Calculated properties

BiInSb2Te6 (Cm), sheet, 1 layer
functional: PBE+D3(BJ)
cleavage energy: 0.46 J m⁻²

K2PtAs2 (Cmcm)
functional: r2SCAN+rVV10
density: 5.15 g cm⁻³
decomposition energy (negative if stable): 8 meV atom⁻¹
cohesive energy: 3.41 eV/atom